First-principles data

orthorhombic Ba(H2PO2)2 (space group Ccce), hole-type charge carriers
functional: r2SCAN with spin–orbit coupling
thermoelectric power (TEP) at 600 K with doping of 1e+18 per cubic centimetre: 693 μV K⁻¹
thermoelectric power (TEP) at 600 K with doping of 1e+19 per cubic centimetre: 495 μV K⁻¹
thermoelectric power (TEP) at 600 K with doping of 1e+20 per cubic centimetre: 298 μV K⁻¹
thermoelectric power (TEP) at 600 K with doping of 1e+21 per cubic centimetre: 119 μV K⁻¹

orthorhombic Cu2ZnSnSe2S2 (space group Fmm2), n-type conduction
functional: HSE06 with spin–orbit coupling
thermoelectric power (TEP) at 600 K with doping of 1e+18 per cubic centimetre: -337 μV K⁻¹
thermoelectric power (TEP) at 600 K with doping of 1e+19 per cubic centimetre: -161 μV K⁻¹
thermoelectric power (TEP) at 600 K with doping of 1e+20 per cubic centimetre: -87 μV K⁻¹

tetragonal Mg3PN (space group P4/mbm), hole-type charge carriers
functional: r2SCAN with spin–orbit coupling
thermoelectric power (TEP) at 600 K with doping of 1e+18 per cubic centimetre: 586 μV K⁻¹
thermoelectric power (TEP) at 600 K with doping of 1e+19 per cubic centimetre: 389 μV K⁻¹
thermoelectric power (TEP) at 600 K with doping of 1e+20 per cubic centimetre: 202 μV K⁻¹
thermoelectric power (TEP) at 600 K with doping of 1e+21 per cubic centimetre: 83 μV K⁻¹

monoclinic Na3SbO4 (space group P2/c), n-type conduction
functional: r2SCAN with spin–orbit coupling
thermoelectric power (TEP) at 600 K with doping of 1e+18 per cubic centimetre: -468 μV K⁻¹
thermoelectric power (TEP) at 600 K with doping of 1e+19 per cubic centimetre: -274 μV K⁻¹
thermoelectric power (TEP) at 600 K with doping of 1e+20 per cubic centimetre: -107 μV K⁻¹

orthorhombic SrAlB3O7 (space group Cmme), n-type conduction
functional: HSE06 with spin–orbit coupling
thermoelectric power (TEP) at 600 K with doping of 1e+18 per cubic centimetre: -549 μV K⁻¹
thermoelectric power (TEP) at 600 K with doping of 1e+19 per cubic centimetre: -352 μV K⁻¹
thermoelectric power (TEP) at 600 K with doping of 1e+20 per cubic centimetre: -170 μV K⁻¹
thermoelectric power (TEP) at 600 K with doping of 1e+21 per cubic centimetre: -58 μV K⁻¹

hexagonal ScGaO3 (space group P63/mmc), n-type conduction
functional: HSE06 with spin–orbit coupling
thermoelectric power (TEP) at 600 K with doping of 1e+18 per cubic centimetre: -461 μV K⁻¹
thermoelectric power (TEP) at 600 K with doping of 1e+19 per cubic centimetre: -267 μV K⁻¹
thermoelectric power (TEP) at 600 K with doping of 1e+20 per cubic centimetre: -108 μV K⁻¹

triclinic Ba4Bi2O9 (space group P-1), n-type conduction
functional: r2SCAN with spin–orbit coupling
thermoelectric power (TEP) at 600 K with doping of 1e+18 per cubic centimetre: -574 μV K⁻¹
thermoelectric power (TEP) at 600 K with doping of 1e+19 per cubic centimetre: -378 μV K⁻¹
thermoelectric power (TEP) at 600 K with doping of 1e+20 per cubic centimetre: -192 μV K⁻¹
thermoelectric power (TEP) at 600 K with doping of 1e+21 per cubic centimetre: -51 μV K⁻¹

Na2LiAlH6 (space group Fm-3m), electrons
functional: r2SCAN with spin–orbit coupling
thermoelectric power (TEP) at 600 K with doping of 1e+18 per cubic centimetre: -670 μV K⁻¹
thermoelectric power (TEP) at 600 K with doping of 1e+19 per cubic centimetre: -473 μV K⁻¹
thermoelectric power (TEP) at 600 K with doping of 1e+20 per cubic centimetre: -282 μV K⁻¹
thermoelectric power (TEP) at 600 K with doping of 1e+21 per cubic centimetre: -123 μV K⁻¹

trigonal Sr3Ga3Ge2TaO14 (space group P321), hole-type charge carriers
functional: r2SCAN with spin–orbit coupling
remark: The holes are so heavy that they may hop rather than move in bands, which the calculation assumes
thermoelectric power (TEP) at 600 K with doping of 1e+18 per cubic centimetre: 799 μV K⁻¹
thermoelectric power (TEP) at 600 K with doping of 1e+19 per cubic centimetre: 601 μV K⁻¹
thermoelectric power (TEP) at 600 K with doping of 1e+20 per cubic centimetre: 402 μV K⁻¹
thermoelectric power (TEP) at 600 K with doping of 1e+21 per cubic centimetre: 201 μV K⁻¹

ZnO, n-type conduction
functional: r2SCAN with spin–orbit coupling
thermoelectric power (TEP) at 600 K with doping of 1e+18 per cubic centimetre: -378 μV K⁻¹
thermoelectric power (TEP) at 600 K with doping of 1e+19 per cubic centimetre: -191 μV K⁻¹
thermoelectric power (TEP) at 600 K with doping of 1e+20 per cubic centimetre: -63 μV K⁻¹

monoclinic BiNb3O9 (space group P21/m), hole-type charge carriers
functional: HSE06 with spin–orbit coupling
thermoelectric power (TEP) at 600 K with doping of 1e+18 per cubic centimetre: 720 μV K⁻¹
thermoelectric power (TEP) at 600 K with doping of 1e+19 per cubic centimetre: 522 μV K⁻¹
thermoelectric power (TEP) at 600 K with doping of 1e+20 per cubic centimetre: 324 μV K⁻¹
thermoelectric power (TEP) at 600 K with doping of 1e+21 per cubic centimetre: 133 μV K⁻¹

Ag2MgSnSe4 (space group I-4), holes
functional: HSE06 with spin–orbit coupling
thermoelectric power (TEP) at 600 K with doping of 1e+18 per cubic centimetre: 611 μV K⁻¹
thermoelectric power (TEP) at 600 K with doping of 1e+19 per cubic centimetre: 416 μV K⁻¹
thermoelectric power (TEP) at 600 K with doping of 1e+20 per cubic centimetre: 238 μV K⁻¹
thermoelectric power (TEP) at 600 K with doping of 1e+21 per cubic centimetre: 107 μV K⁻¹

La3SbO7 (space group Cmcm), electrons
functional: r2SCAN with spin–orbit coupling
thermoelectric power (TEP) at 600 K with doping of 1e+18 per cubic centimetre: -535 μV K⁻¹
thermoelectric power (TEP) at 600 K with doping of 1e+19 per cubic centimetre: -339 μV K⁻¹
thermoelectric power (TEP) at 600 K with doping of 1e+20 per cubic centimetre: -158 μV K⁻¹
thermoelectric power (TEP) at 600 K with doping of 1e+21 per cubic centimetre: -43 μV K⁻¹

monoclinic ordered Hg0.5Cd0.5Te (space group Cm), n-type conduction
functional: r2SCAN with spin–orbit coupling
remark: The undoped crystal's own electrons and holes change the coefficient by 10 μV/K or more up to 10¹⁸ per cm³ at 600 K and up to 10¹⁸ at 900 K, and the second set's often at heavier doping and lower temperature too. Those values hang on the gap, and on giving electrons and holes the same relaxation time. r2SCAN usually makes a gap too narrow. HSE06 gives these bands a gap of 0.45 eV
thermoelectric power (TEP) at 600 K with doping of 1e+18 per cubic centimetre: -125 μV K⁻¹
thermoelectric power (TEP) at 600 K with doping of 1e+19 per cubic centimetre: -77 μV K⁻¹

T2-MgAl2C2 (space group P-3m1), n-type conduction
functional: HSE06 with spin–orbit coupling
thermoelectric power (TEP) at 600 K with doping of 1e+18 per cubic centimetre: -615 μV K⁻¹
thermoelectric power (TEP) at 600 K with doping of 1e+19 per cubic centimetre: -417 μV K⁻¹
thermoelectric power (TEP) at 600 K with doping of 1e+20 per cubic centimetre: -227 μV K⁻¹
thermoelectric power (TEP) at 600 K with doping of 1e+21 per cubic centimetre: -81 μV K⁻¹

monoclinic Ba3B6O11F2 (space group P21), hole-type charge carriers
functional: HSE06 with spin–orbit coupling
remark: The holes are so heavy that they may hop rather than move in bands, which the calculation assumes
thermoelectric power (TEP) at 600 K with doping of 1e+18 per cubic centimetre: 762 μV K⁻¹
thermoelectric power (TEP) at 600 K with doping of 1e+19 per cubic centimetre: 563 μV K⁻¹
thermoelectric power (TEP) at 600 K with doping of 1e+20 per cubic centimetre: 364 μV K⁻¹
thermoelectric power (TEP) at 600 K with doping of 1e+21 per cubic centimetre: 157 μV K⁻¹

trigonal LiSmCu2P2 (space group P-3m1), n-type conduction
functional: r2SCAN with spin–orbit coupling
remark: The undoped crystal's own electrons and holes change the coefficient by 10 μV/K or more up to 10²⁰ per cm³ at 300 K, up to 10²¹ at 600 K and up to 10²¹ at 900 K, and the second set's often at heavier doping and lower temperature too. Those values hang on the overlap, and on giving electrons and holes the same relaxation time. r2SCAN can close a real gap. In the DFT code and without spin-orbit coupling, HSE06 gives these bands no gap
thermoelectric power (TEP) at 600 K with doping of 1e+18 per cubic centimetre: -6 μV K⁻¹
thermoelectric power (TEP) at 600 K with doping of 1e+19 per cubic centimetre: -6 μV K⁻¹
thermoelectric power (TEP) at 600 K with doping of 1e+20 per cubic centimetre: -8 μV K⁻¹
thermoelectric power (TEP) at 600 K with doping of 1e+21 per cubic centimetre: -19 μV K⁻¹

LaAg3S3 (space group R-3), holes
functional: r2SCAN with spin–orbit coupling
thermoelectric power (TEP) at 600 K with doping of 1e+18 per cubic centimetre: 752 μV K⁻¹
thermoelectric power (TEP) at 600 K with doping of 1e+19 per cubic centimetre: 554 μV K⁻¹
thermoelectric power (TEP) at 600 K with doping of 1e+20 per cubic centimetre: 357 μV K⁻¹
thermoelectric power (TEP) at 600 K with doping of 1e+21 per cubic centimetre: 165 μV K⁻¹

MgBeTe2 (space group Pmn21), holes
functional: HSE06 with spin–orbit coupling
thermoelectric power (TEP) at 600 K with doping of 1e+18 per cubic centimetre: 538 μV K⁻¹
thermoelectric power (TEP) at 600 K with doping of 1e+19 per cubic centimetre: 344 μV K⁻¹
thermoelectric power (TEP) at 600 K with doping of 1e+20 per cubic centimetre: 177 μV K⁻¹
thermoelectric power (TEP) at 600 K with doping of 1e+21 per cubic centimetre: 64 μV K⁻¹

orthorhombic Sr3Mo2N6 (space group Imm2), n-type conduction
functional: HSE06 with spin–orbit coupling
thermoelectric power (TEP) at 600 K with doping of 1e+18 per cubic centimetre: -594 μV K⁻¹
thermoelectric power (TEP) at 600 K with doping of 1e+19 per cubic centimetre: -396 μV K⁻¹
thermoelectric power (TEP) at 600 K with doping of 1e+20 per cubic centimetre: -205 μV K⁻¹
thermoelectric power (TEP) at 600 K with doping of 1e+21 per cubic centimetre: -65 μV K⁻¹

Ga2SbP (space group P-4m2), electrons
functional: HSE06 with spin–orbit coupling
thermoelectric power (TEP) at 600 K with doping of 1e+18 per cubic centimetre: -414 μV K⁻¹
thermoelectric power (TEP) at 600 K with doping of 1e+19 per cubic centimetre: -239 μV K⁻¹
thermoelectric power (TEP) at 600 K with doping of 1e+20 per cubic centimetre: -110 μV K⁻¹

hexagonal YInO3 (space group P63cm), n-type conduction
functional: r2SCAN with spin–orbit coupling
thermoelectric power (TEP) at 600 K with doping of 1e+18 per cubic centimetre: -468 μV K⁻¹
thermoelectric power (TEP) at 600 K with doping of 1e+19 per cubic centimetre: -274 μV K⁻¹
thermoelectric power (TEP) at 600 K with doping of 1e+20 per cubic centimetre: -110 μV K⁻¹

monoclinic Cs2NaVO4 (space group P21/m), n-type conduction
functional: HSE06 with spin–orbit coupling
thermoelectric power (TEP) at 600 K with doping of 1e+18 per cubic centimetre: -744 μV K⁻¹
thermoelectric power (TEP) at 600 K with doping of 1e+19 per cubic centimetre: -546 μV K⁻¹
thermoelectric power (TEP) at 600 K with doping of 1e+20 per cubic centimetre: -348 μV K⁻¹
thermoelectric power (TEP) at 600 K with doping of 1e+21 per cubic centimetre: -156 μV K⁻¹

hexagonal KSr(CO3)F (space group P-6m2), hole-type charge carriers
functional: r2SCAN with spin–orbit coupling
thermoelectric power (TEP) at 600 K with doping of 1e+18 per cubic centimetre: 722 μV K⁻¹
thermoelectric power (TEP) at 600 K with doping of 1e+19 per cubic centimetre: 524 μV K⁻¹
thermoelectric power (TEP) at 600 K with doping of 1e+20 per cubic centimetre: 326 μV K⁻¹
thermoelectric power (TEP) at 600 K with doping of 1e+21 per cubic centimetre: 130 μV K⁻¹

BaAu2SnS4 (space group I222), holes
functional: r2SCAN with spin–orbit coupling
remark: The undoped crystal's own electrons and holes change the coefficient by 10 μV/K or more up to 10¹⁸ per cm³ at 900 K, and the second set's often at heavier doping and lower temperature too. Those values hang on the gap, and on giving electrons and holes the same relaxation time. r2SCAN usually makes a gap too narrow. HSE06 gives these bands a gap of 1.46 eV
thermoelectric power (TEP) at 600 K with doping of 1e+18 per cubic centimetre: 534 μV K⁻¹
thermoelectric power (TEP) at 600 K with doping of 1e+19 per cubic centimetre: 338 μV K⁻¹
thermoelectric power (TEP) at 600 K with doping of 1e+20 per cubic centimetre: 154 μV K⁻¹
thermoelectric power (TEP) at 600 K with doping of 1e+21 per cubic centimetre: 37 μV K⁻¹

rhombohedral LiAuF6 (space group R-3), hole-type charge carriers
functional: HSE06 with spin–orbit coupling
remark: The holes are so heavy that they may hop rather than move in bands, which the calculation assumes
thermoelectric power (TEP) at 600 K with doping of 1e+18 per cubic centimetre: 851 μV K⁻¹
thermoelectric power (TEP) at 600 K with doping of 1e+19 per cubic centimetre: 653 μV K⁻¹
thermoelectric power (TEP) at 600 K with doping of 1e+20 per cubic centimetre: 454 μV K⁻¹
thermoelectric power (TEP) at 600 K with doping of 1e+21 per cubic centimetre: 254 μV K⁻¹

trigonal Ba3Zr2TiO9 (space group P-3m1), n-type conduction
functional: r2SCAN with spin–orbit coupling
thermoelectric power (TEP) at 600 K with doping of 1e+18 per cubic centimetre: -712 μV K⁻¹
thermoelectric power (TEP) at 600 K with doping of 1e+19 per cubic centimetre: -514 μV K⁻¹
thermoelectric power (TEP) at 600 K with doping of 1e+20 per cubic centimetre: -319 μV K⁻¹
thermoelectric power (TEP) at 600 K with doping of 1e+21 per cubic centimetre: -142 μV K⁻¹

orthorhombic Cu2CdSiSe2S2 (space group Fmm2), n-type conduction
functional: HSE06 with spin–orbit coupling
thermoelectric power (TEP) at 600 K with doping of 1e+18 per cubic centimetre: -374 μV K⁻¹
thermoelectric power (TEP) at 600 K with doping of 1e+19 per cubic centimetre: -188 μV K⁻¹
thermoelectric power (TEP) at 600 K with doping of 1e+20 per cubic centimetre: -64 μV K⁻¹

half-Heusler TiIrAs (space group F-43m), n-type conduction
functional: HSE06 with spin–orbit coupling
thermoelectric power (TEP) at 600 K with doping of 1e+18 per cubic centimetre: -513 μV K⁻¹
thermoelectric power (TEP) at 600 K with doping of 1e+19 per cubic centimetre: -328 μV K⁻¹
thermoelectric power (TEP) at 600 K with doping of 1e+20 per cubic centimetre: -214 μV K⁻¹
thermoelectric power (TEP) at 600 K with doping of 1e+21 per cubic centimetre: -144 μV K⁻¹

rhombohedral Y3In3TiS8 (space group R-3m), n-type conduction
functional: HSE06 with spin–orbit coupling
thermoelectric power (TEP) at 600 K with doping of 1e+18 per cubic centimetre: 25 μV K⁻¹
thermoelectric power (TEP) at 600 K with doping of 1e+19 per cubic centimetre: -305 μV K⁻¹
thermoelectric power (TEP) at 600 K with doping of 1e+20 per cubic centimetre: -173 μV K⁻¹
thermoelectric power (TEP) at 600 K with doping of 1e+21 per cubic centimetre: -80 μV K⁻¹

AgBi(SO4)2 (space group R-3), electrons
functional: HSE06 with spin–orbit coupling
thermoelectric power (TEP) at 600 K with doping of 1e+18 per cubic centimetre: -683 μV K⁻¹
thermoelectric power (TEP) at 600 K with doping of 1e+19 per cubic centimetre: -485 μV K⁻¹
thermoelectric power (TEP) at 600 K with doping of 1e+20 per cubic centimetre: -289 μV K⁻¹
thermoelectric power (TEP) at 600 K with doping of 1e+21 per cubic centimetre: -110 μV K⁻¹

tetragonal SrGeO4H2 (space group I-42d), hole-type charge carriers
functional: r2SCAN with spin–orbit coupling
remark: The holes are so heavy that they may hop rather than move in bands, which the calculation assumes
thermoelectric power (TEP) at 600 K with doping of 1e+18 per cubic centimetre: 844 μV K⁻¹
thermoelectric power (TEP) at 600 K with doping of 1e+19 per cubic centimetre: 646 μV K⁻¹
thermoelectric power (TEP) at 600 K with doping of 1e+20 per cubic centimetre: 448 μV K⁻¹
thermoelectric power (TEP) at 600 K with doping of 1e+21 per cubic centimetre: 249 μV K⁻¹